Calculated properties

1. CaP (P-62m), (11-20) surface: r2SCAN surface energy 0.83 J/m²
2. Rb₂Au₂ZrSe₄ (rubidium gold zirconium selenide) (C222): r²SCAN+rVV10 hole mass (along a) 0.52 m_e, hole mass (along c) 0.58 m_e, hole mass (along b) 4.0 m_e
3. amorphous 47HfO₂–20.5Al₂O₃–32.5SiO₂ (mol%): r²SCAN+rVV10 (remark: a learned potential made the glass) harmonic heat capacity (500 K) 0.513 J/(g K), harmonic heat capacity (600 K) 0.538 J/(g K)
4. Ir4Co3Ni3 (Pmmn), 2 + 2 superlattice: PBEsol energy of formation 0.05 eV per atom
5. Ti₄CuGa₅ intermetallic (P4/m): r2SCAN elastic constant (C16) -1.8 GPa
6. URu₆P₄ (uranium ruthenium phosphide) (P-6m2): r2SCAN states at the Fermi level per eV per atom of its element (U 6d) 0.15, states at the Fermi level per eV per atom of its element (U 5f) 2.00, states at the Fermi level per eV per atom of its element (Ru 4d) 0.66, states at the Fermi level per eV per atom of its element (P 3p) 0.12
7. Ag₂CuTaTe₄ (silver copper tantalum telluride) (P-42m): HSE06 with spin–orbit coupling undoped conductivity over relaxation time (900 K) 0.00033 ×10¹⁸ per Ω m s
8. Mg3Pt4Ga (R3), (10-11) surface: the study of adsorption in HSE06 (starting from r²SCAN's structures) adsorption energy of CO by HSE06 -1.641 eV
9. TiSi₂O₆ (C2/c), F dopant on an O site, site 8f at 0.14 0.24 0.22: r²SCAN with HSE06 band edges (remark: further charges may be stable) emission width at 300 K (hole capture at charge 0) 0.69 eV
10. P4/mcc TaTe₄(100)/P2₁/m MoTe₂(001) junction: r²SCAN+rVV10 work of separation 0.36 J/m², shortest distance across 3.50 Å, contact potential 0.17 eV
11. Y4Ni3Au (Pmm2): r2SCAN elastic constant (C44) 35.3 GPa, elastic constant (C55) 26.9 GPa, elastic constant (C66) 31.0 GPa
12. ZnWN₂ (zinc tungsten nitride) (P6₃mc), at 300 K: r2SCAN median speed (heat carriers along the best direction) 2.7 km/s, median lifetime (heat carriers along the best direction) 11 ps
13. Ti₃InGa₂ intermetallic (P4/mmm): r2SCAN electrons per atom (filled shells, Ga 4s) 1.1, band centre from the Fermi level (filled shells, Ga 4s) -7.03 eV, electrons per atom (filled shells, Ga 4p) 2.4, band centre from the Fermi level (filled shells, Ga 4p) -3.23 eV
14. Li₃Ag(NO₃)₄ (R32): r2SCAN field gradient Vzz (Li) 0.015 ×10²¹ V/m², field gradient's asymmetry (Li) 0.46, quadrupole coupling size (Li) 0.015 MHz, highest NQR line (Li) 0.008 MHz, field gradient Vzz (Ag) -2.51 ×10²¹ V/m², field gradient's asymmetry (Ag) 0.00
15. Y₁₀Ta₄O₂₅ (yttrium tantalum oxide) (Pm): r²SCAN with spin–orbit coupling valence spin splitting 0.00 meV, conduction spin splitting 0.00 meV
16. PdSnS (palladium tin sulfide) (Pca2₁): HSE06 with spin–orbit coupling undoped carriers of each sign (300 K) 2.1e+16 per cm³, undoped carriers of each sign (600 K) 2.4e+18 per cm³, undoped carriers of each sign (900 K) 1.6e+19 per cm³